Computed values

## Hf2PdSi2 (space group Immm)
PET-OMat-S (machine-learned potential) results
wavenumber of the lowest-lying optical phonon at the Brillouin zone centre (negative if imaginary): 90.52 cm-1

## orthorhombic MnPtNi4 (space group #65), +1.5% uniaxial strain along [100]
PBEsol results
wavenumber of the lowest-lying optical phonon at the Brillouin zone centre (negative if imaginary): 139.8 cm-1

## orthorhombic Cd4S3Te (space group #38)
PBEsol results
wavenumber of the lowest-lying optical phonon at the Brillouin zone centre (negative if imaginary): 27.50 cm-1

## B11 TiCu, +2.4% biaxial strain in the (100) plane, other dimensions held
PBEsol results
wavenumber of the lowest-lying optical phonon at the Brillouin zone centre (negative if imaginary): 168.7 cm-1